First-principles data

1. RbTl2InBr6 (R-3, rhombohedral): r2SCAN + spin-orbit coupling r2SCAN gap with the coupling 3.16 eV
2. TiCl4·5H2O (C2/c, monoclinic): r2SCAN + spin-orbit coupling r2SCAN gap with the coupling 2.75 eV
3. Cs6U5O12(AsO4)4 (P-1): r2SCAN + spin-orbit coupling r2SCAN gap with the coupling 2.08 eV
4. Al7Te10 (R32, rhombohedral): r2SCAN + spin-orbit coupling r2SCAN gap with the coupling 1.68 eV
5. SbClF8 (P-1, triclinic): r2SCAN + spin-orbit coupling r2SCAN gap with the coupling 3.86 eV